Simulation summary

Compound, Space group, System, experiment, Theory, Result
Th3Ni3Sb4, I-43d, element: Sb, -, "r2SCAN+rVV10, harmonic", ratio of the lowest phonon gap's upper edge to its lower (1 if there is no gap) by r2SCAN 1.04; zero-point energy by r2SCAN 24.3 meV per atom; vibrational entropy at 298 K by r2SCAN 383 J/(mol K); mean frequency of Sb's vibrations by r2SCAN 136 cm⁻¹; mean force constant of Sb by r2SCAN 142 N/m; root-mean-square displacement of Sb along one axis at 0 K by r2SCAN 0.0335 Å
LaNiPt4, P-6m2, -, -, "r2SCAN, harmonic", ratio of the lowest phonon gap's upper edge to its lower (1 if there is no gap) by r2SCAN 1; zero-point energy by r2SCAN 22.6 meV per atom; vibrational entropy at 298 K by r2SCAN 250.2 J/(mol K)
RbSr3BiO6, R-3c, element: Sr, -, "r2SCAN, harmonic", ratio of the lowest phonon gap's upper edge to its lower (1 if there is no gap) by r2SCAN 1; zero-point energy by r2SCAN 45.7 meV per atom; vibrational entropy at 298 K by r2SCAN 307 J/(mol K); mean frequency of Sr's vibrations by r2SCAN 122 cm⁻¹; mean force constant of Sr by r2SCAN 94 N/m; root-mean-square displacement of Sr along one axis at 0 K by r2SCAN 0.0439 Å
LiICl4, P-1, -, -, "r2SCAN+D4, harmonic", ratio of the lowest phonon gap's upper edge to its lower (1 if there is no gap) by r2SCAN 1.04; zero-point energy by r2SCAN 29.3 meV per atom; vibrational entropy at 298 K by r2SCAN 222.6 J/(mol K)
Ca2Al2(B2O5)(BO3)2, P-1, -, -, "r2SCAN, harmonic", ratio of the lowest phonon gap's upper edge to its lower (1 if there is no gap) by r2SCAN 1.01; zero-point energy by r2SCAN 104.3 meV per atom; vibrational entropy at 298 K by r2SCAN 251 J/(mol K)
Y3Cu3Sb4, I-43d, element: Sb, -, "r2SCAN, harmonic", ratio of the lowest phonon gap's upper edge to its lower (1 if there is no gap) by r2SCAN 1; zero-point energy by r2SCAN 24.8 meV per atom; vibrational entropy at 298 K by r2SCAN 379 J/(mol K); mean frequency of Sb's vibrations by r2SCAN 124 cm⁻¹; mean force constant of Sb by r2SCAN 121 N/m; root-mean-square displacement of Sb along one axis at 0 K by r2SCAN 0.0354 Å
Pa3Ir3Sb4, I-43d, element: Sb, -, "r2SCAN, harmonic", ratio of the lowest phonon gap's upper edge to its lower (1 if there is no gap) by r2SCAN 1; zero-point energy by r2SCAN 22.0 meV per atom; vibrational entropy at 298 K by r2SCAN 411 J/(mol K); mean frequency of Sb's vibrations by r2SCAN 142 cm⁻¹; mean force constant of Sb by r2SCAN 156 N/m; root-mean-square displacement of Sb along one axis at 0 K by r2SCAN 0.0335 Å
AuBe55, P-6, element: Au, -, "r2SCAN, harmonic", ratio of the lowest phonon gap's upper edge to its lower (1 if there is no gap) by r2SCAN 1; zero-point energy by r2SCAN 92.6 meV per atom; vibrational entropy at 298 K by r2SCAN 538 J/(mol K); mean frequency of Au's vibrations by r2SCAN 126 cm⁻¹; mean force constant of Au by r2SCAN 252 N/m; root-mean-square displacement of Au along one axis at 0 K by r2SCAN 0.0276 Å
SrSm2BeO5, P222_1, -, -, "r2SCAN, harmonic", ratio of the lowest phonon gap's upper edge to its lower (1 if there is no gap) by r2SCAN 1.03; zero-point energy by r2SCAN 62.9 meV per atom; vibrational entropy at 298 K by r2SCAN 194.4 J/(mol K)
C15 CaRh2, -, -, -, "r2SCAN+rVV10, harmonic", ratio of the lowest phonon gap's upper edge to its lower (1 if there is no gap) by r2SCAN 1; zero-point energy by r2SCAN 28.2 meV per atom; vibrational entropy at 298 K by r2SCAN 105.3 J/(mol K)
BiHfTaS6, R3, -, -, "r2SCAN+rVV10, harmonic", ratio of the lowest phonon gap's upper edge to its lower (1 if there is no gap) by r2SCAN 1.21; zero-point energy by r2SCAN 36.6 meV per atom; vibrational entropy at 298 K by r2SCAN 295.2 J/(mol K); harmonic heat capacity at 298 K by r2SCAN 205.2 J/(mol K)
PbCl2, Fm-3m, -, "PbCl2 (Pnma): standard entropy = 32.5 cal/(mol K) (single crystal, 298 K, emf cell measurements)", "r2SCAN, harmonic", ratio of the lowest phonon gap's upper edge to its lower (1 if there is no gap) by r2SCAN 1; zero-point energy by r2SCAN 19.5 meV per atom; vibrational entropy at 298 K by r2SCAN 139.8 J/(mol K)
NaMgI3, R-3, -, -, "r2SCAN, harmonic", ratio of the lowest phonon gap's upper edge to its lower (1 if there is no gap) by r2SCAN 1.2; zero-point energy by r2SCAN 19.1 meV per atom; vibrational entropy at 298 K by r2SCAN 234.5 J/(mol K)
Tl2SrI4, I4/mmm, -, -, "r2SCAN+rVV10, harmonic", ratio of the lowest phonon gap's upper edge to its lower (1 if there is no gap) by r2SCAN 1; zero-point energy by r2SCAN 10.8 meV per atom; vibrational entropy at 298 K by r2SCAN 413.7 J/(mol K)
YPb, Cmcm, -, -, "r2SCAN, harmonic", ratio of the lowest phonon gap's upper edge to its lower (1 if there is no gap) by r2SCAN 1.17; zero-point energy by r2SCAN 18.8 meV per atom; vibrational entropy at 298 K by r2SCAN 91.0 J/(mol K)
LiPdH, P4/mmm, element: H, -, "r2SCAN, harmonic", ratio of the lowest phonon gap's upper edge to its lower (1 if there is no gap) by r2SCAN 1.08; zero-point energy by r2SCAN 70.5 meV per atom; vibrational entropy at 298 K by r2SCAN 63.3 J/(mol K); mean frequency of H's vibrations by r2SCAN 691 cm⁻¹; mean force constant of H by r2SCAN 31 N/m; root-mean-square displacement of H along one axis at 0 K by r2SCAN 0.1648 Å
ordered Cs0.6Li0.4Cl, P-4m2, -, -, "r2SCAN+rVV10, harmonic", ratio of the lowest phonon gap's upper edge to its lower (1 if there is no gap) by r2SCAN 1.44; zero-point energy by r2SCAN 27.1 meV per atom; vibrational entropy at 298 K by r2SCAN 80.8 J/(mol K); harmonic heat capacity at 298 K by r2SCAN 47.0 J/(mol K)